Calculated properties

Calculations on La2Pt4Zn3In (P-4m2) with r²SCAN yield a (ρλ)_max (worst transport axis) of 20.0 ×10⁻¹⁶ Ω m².
With r²SCAN, we obtain for Ag6GaSn (P4/mmm) (remark: metallic, and in good metals electrons carry most of the heat) a B/G of 4.40, a speed of sound (longitudinal) of 3.52 km s⁻¹, a transverse elastic wave velocity vt of 1.47 km s⁻¹, a mean acoustic wave velocity of 1.66 km s⁻¹, a Debye temperature of 189 K and a theoretical minimum κL of 0.52 W m⁻¹ K⁻¹.
With r2SCAN with HSE06 band edges, we obtain for Li incorporated on the Ca sublattice in CaSi(BO3)2 (R-3) (remark: further charges may be stable) an acceptor level (0/-) above Ev of 1.81 eV and an acceptor level (0/-) below Ec of 6.04 eV.
With r²SCAN, we obtain for the (100) facet of Fe13Ga3 (Amm2) a r2SCAN E_ads(N2, molecular) of -0.28 eV.
Calculations on Rb2NiF6 (Fm-3m) with r2SCAN+U yield a C11 of 34.9 GPa, a C12 of 15.8 GPa and a C44 of 10.8 GPa.
Calculations on LaRuPO (P4/nmm) with r²SCAN yield a 5d-projected electron count per La site in the occupied bands of 1.4, an occupied La 5d band center relative to the Fermi level of -4.04 eV, a 4f-projected electron count per La site in the occupied bands of 0.2, an occupied La 4f band center relative to the Fermi level of -3.19 eV, a 4d-projected electron count per Ru site in the occupied bands of 7.5 and an occupied Ru 4d band center relative to the Fermi level of -2.71 eV.
Calculations on NiPtCuGa (Pmmm) with PBEsol with spin–orbit coupling yield a Tc with μ* = 0.10 of 0.00 K and a Tc with μ* = 0.16 of 0.00 K.
With r2SCAN+rVV10, we obtain for C10H20CaN2O8S2 (P-1) an average phonon frequency of the Ca atoms of 223 cm⁻¹, an average phonon frequency of the C atoms of 834 cm⁻¹, an average phonon frequency of the O atoms of 484 cm⁻¹, an average phonon frequency of the N atoms of 742 cm⁻¹, an average phonon frequency of the H atoms of 1680 cm⁻¹ and an average phonon frequency of the S atoms of 659 cm⁻¹.
With r²SCAN, we obtain for Cu4AgSb (F-43m) a Fermi-level DOS projected onto Cu 3d orbitals (per eV per Cu atom) of 0.048, a Fermi-level DOS projected onto Ag 4d orbitals (per eV per Ag atom) of 0.027, a Fermi-level DOS projected onto Sb 5s orbitals (per eV per Sb atom) of 0.012 and a Fermi-level DOS projected onto Sb 5p orbitals (per eV per Sb atom) of 0.21.
Calculations on Cs4La3PuO8 (R-3m) with r²SCAN yield an atomic volume of 20.9 A^3/atom.
Calculations on Rb3Rh2IrSe6 (C2/m) with HSE yield a theoretical smallest direct band-gap energy Eg,dir of 1.93 eV, a theoretical band gap with SOC of 1.70 eV and a theoretical direct gap Eg,dir with spin-orbit coupling included of 1.85 eV.
With r²SCAN, we obtain for TaGe (Pnma) a shear modulus of 54 GPa and a Young's modulus of 147 GPa.
Calculations on KHoBeF6 (P2_1/m) with r²SCAN yield an average phonon frequency of the K atoms of 115 cm⁻¹, an average phonon frequency of the Ho atoms of 149 cm⁻¹, an average phonon frequency of the Be atoms of 727 cm⁻¹ and an average phonon frequency of the F atoms of 301 cm⁻¹.
With r2SCAN+rVV10, we obtain for AgZn2InTe4 (I-42m) a highest lattice vibrational frequency of 193 cm⁻¹, a highest long-wavelength LO phonon frequency ωLO of 193 cm⁻¹, an average phonon frequency of 115 cm⁻¹, a Debye temperature from the mean phonon frequency of 221 K, a maximum phonon gap of 10 cm⁻¹ and a ZPVE of 21.4 meV per atom.
With r²SCAN, we obtain for Y6P2Se3S (C2/m) a VLT (10 nm film) of 79 %, a spectral extent of optical hyperbolicity of 0.18 eV and a mean ε2 over 800–2500 nm (interband only, no Drude term) of 11.
With r²SCAN, we obtain for Sc4C (P-3m1) (remark: the magnetic order is undecided) a net spin moment of 0.28 μB per atom.
With r²SCAN, we obtain for Er2O2Se (P-3m1) a hole effective mass mh* in the (001) plane of 0.52 m0 and a hole effective mass along the c axis of 4.7 m0.
With HSE, we obtain for substitutional B paired with substitutional Bi in Ge (remark: shallow levels aren't counted) a sole stable charge state q of 0 e.
Calculations on Ba3MgTa2O9 (P-3m1) (on the r2SCAN structure) with PBE0 yield a theoretical smallest direct band-gap energy Eg,dir of 5.82 eV.
Calculations on La14ScIn (P4/mmm) with r²SCAN yield a 5d-projected electron count per La site in the occupied bands of 2.3, an occupied La 5d band center relative to the Fermi level of -0.91 eV, a 4f-projected electron count per La site in the occupied bands of 0.1, an occupied La 4f band center relative to the Fermi level of -0.58 eV, a 3d-projected electron count per Sc site in the occupied bands of 1.5 and an occupied Sc 3d band center relative to the Fermi level of -0.67 eV.
With r²SCAN, we obtain for CsTe2O6 (R-3m) an E_hull of 0.0 meV per atom, a cohesive energy per atom of 3.76 eV/atom, a theoretical density of 5.66 g/cm3 and a formation energy with SOC of -1.273 eV/atom.
With r²SCAN, we obtain for Ta2Ru (P-3m1) a ρ(300 K) of 12.2 uOhm cm.
With r2SCAN+D3(BJ), we obtain for SiSe (P-1) an atomic volume of 26.1 A^3/atom.
With HSE, we obtain for Si incorporated on the Al sublattice (site 2 of 3) in In4Al3P3As4 (Cm) (1/9 substitution) a theoretical energy separation between the highest filled and lowest empty states of 0.000 eV.